We ran r²SCAN+rVV10 on MgCdTe2 (magnesium cadmium telluride) in R3m (at 300 K) and found that its lattice thermal conductivity (κl) along [100] is 6.1 W/(m K), its lattice thermal conductivity along the b axis is 6.1 W/(m K) and its lattice thermal conductivity along the c axis is 5.4 W/(m K).